Co2PtSi6 (I4/mmm) by PBE => unit cell volume 250.1 Å³, number of formula units Z 2
CdGePBi (I2₁2₁2₁, no. 24) by r2SCAN+rVV10 => volume of the unit cell (16 atoms) 439.3 Å³
tetragonal YPO₄ by LDA => volume of the unit cell (24 atoms) 276.4 Å³
BPTe₄ (I222, no. 23) by PBE+D3(BJ) => unit cell volume 334.6 Å³, number of formula units Z 2
KNbO₃ (Pm-3m, no. 221) by vdW-DF3-opt2 => unit-cell volume 64.10 Å³, number of atoms in the cell 5
YMg₅Pd₃Zn₃ (Imm2, no. 44) by SOGGA => unit cell volume (Z = 2) 410.5 Å³
Na7NbP4 (Pmn21) by r2SCAN => conventional cell volume (24 atoms) 532.3 Å³, volume per atom 22.18 Å³
Ho3Pt2Al4 (P-6) by PBEsol => conventional cell volume (9 atoms) 174.8 Å³, volume per atom 19.42 Å³
NbOSe (Cmmm, no. 65) by PBE => volume of the unit cell (Z = 4) 202.0 Å³, volume per atom 16.83 Å³
PbFCl-type LaSeF (P4/nmm, no. 129) by r2SCAN => volume of the conventional unit cell (6 atoms) 123.5 Å³
rock-salt CdS by r2SCAN => volume of the conventional unit cell (8 atoms) 162.8 Å³
Nb₁₂CuPb₃ (Fm-3, no. 202) by r2SCAN => volume of the conventional unit cell (64 atoms) 1190 Å³